First-principles data

1. orthorhombic Ti₄MnCo (Cmmm): MACE-MPA-0 (machine-learned potential) softest optical mode frequency at q = 0 (negative if unstable) 133.3 cm-1